Cu7Ge3 in C2/m
functional: r²SCAN
bulk modulus: 134 GPa

BaLaRh₂Ge₂ in P4mm
functional: PET-OMAD-S (machine-learned potential)
bulk modulus: 59 GPa

ZnNiMnO₄ in Imma
functional: r2SCAN+U
bulk modulus: 183 GPa

Hf₃SbS₈ in R-3m
functional: r2SCAN+rVV10
bulk modulus: 37 GPa

stannite Cu₂CdGeS₄
functional: r²SCAN
bulk modulus: 77 GPa

Li₅Ag in P-62m
functional: MACE-MPA-0 (machine-learned potential)
bulk modulus: 20 GPa

Fe₃Ni₂Si₃ in P6₃/mcm
functional: GGA-PBEsol
bulk modulus: 203 GPa

α-VIr in Cmmm
functional: r²SCAN
bulk modulus: 278 GPa

CaBiSbF₈ in Cm
functional: PET-MAD-S 1.6+D3(BJ) (machine-learned potential)
bulk modulus: 54 GPa

Y₂Mn₃FeGe₄ in P-4m2
functional: r²SCAN
bulk modulus: 90 GPa

Lu₂MgSe₄ in Fd-3m
functional: r²SCAN
bulk modulus: 59 GPa

K3Fe2O4 in Fdd2
functional: r2SCAN+U
bulk modulus: 67 GPa

AgCdAlTe3 in I-42d
functional: r²SCAN
bulk modulus: 45 GPa

Co₇In in Fm-3m
functional: GGA-PBEsol
remark: doubtful: two programs disagree under PBEsol
bulk modulus: 193 GPa

Ca₂CoAuN in P4/mmm
functional: r²SCAN
bulk modulus: 83 GPa

SrAu3Ga3 in Pmmn
functional: r²SCAN
bulk modulus: 81 GPa

Ti₂SnO in P6₃/mmc
functional: r²SCAN
bulk modulus: 142 GPa

TlCrSnS₄ in Pm
functional: r2SCAN+rVV10
bulk modulus: 43 GPa

Nb₆FeRh in Pm-3
functional: r²SCAN
bulk modulus: 212 GPa

Zn₂Ti₃O₈ in P6₃mc
functional: r²SCAN
bulk modulus: 164 GPa

SrSi₇P₁₀ in P1
functional: r²SCAN
bulk modulus: 58 GPa

AlSbO₄ in Cmm2
functional: r²SCAN
bulk modulus: 225 GPa

CaNi₆Si₄ in P-6m2
functional: r²SCAN
bulk modulus: 172 GPa

BaCuInF7 in C2/c
functional: r2SCAN+U
bulk modulus: 54 GPa